Within VASP (PBEsol, Makov-Payne), lone Nb in HfO2 at Δμ(O) = −4.5 eV (remark: Fermi level 2 eV below the conduction edge) is found to have a formation energy of 0.0896 eV.